DFT results

scandium monosulfide (ScS) [P63/mmc, no. 194] was studied in r2SCAN meta-GGA, where its mass density equals 3.55 g cm⁻³, its ΔE vs. competing phases equals 60 meV atom⁻¹, its cohesive energy (E_coh) equals 5.55 eV per atom and its density of states at the Fermi level equals 0.54 per eV per atom. Measurements on ScS (Fm-3m) find a density of 3.66 g/cm³ (x-ray).

Within r2SCAN meta-GGA, C15 TaV2 [Fd-3m, no. 227] (ε_biax = +3% in the (001) plane) is found to have a phonon-limited basal-plane resistivity at 300 K of 108.2 micro-ohm cm, an e-ph resistivity at 300 K (I ∥ c) of 82.95 micro-ohm cm, an electron-phonon coupling strength λ of 0.783 and an electronic mean free path ℓ at 300 K of 1.730 nm.

Within rev-vdW-DF2, dysprosium iodide (DyI3) [P-31m, no. 162] (remark: 4f moments left out) is found to have a net magnetic moment μ of 0.00 μB per atom.

sodium ferrite (NaFeO2) [I-42d, no. 122] was studied in HSE06 hybrid DFT, where its calculated smallest direct gap equals 4.78 eV and its mass density equals 3.41 g cm⁻³. Measurements on NaFeO2 (phase not stated) find a density of 4.05 g/cm³.

Within r2SCAN meta-GGA, ThO2 [Fm-3m] is found to have a mass density of 9.98 g cm⁻³ and a cohesive energy (E_coh) of 8.07 eV per atom. Measurements on ThO2 (Fm-3m) find a density of 9.8 g/cm³ and a cohesive energy of 8.022 eV per atom (heats of formation).

Within GGA-PBEsol, AlB2-type molybdenum diboride (under 10 GPa) is found to have a calculated E_gap of 0.00 eV. Experimentally, MoB2 (hexagonal, P6/mmm) at ambient pressure has a band gap of 0 eV (metallic, no gap).

A 2D sheet of m-gallium telluride (1-layer) was studied in SevenNet-l3i5+D3(BJ) (machine-learned potential), where its cleavage energy equals 0.32 J m-2.

La2Ti3O9 [I4mm] was studied in r2SCAN+U, where its net magnetic moment μ equals 0.00 μB per atom.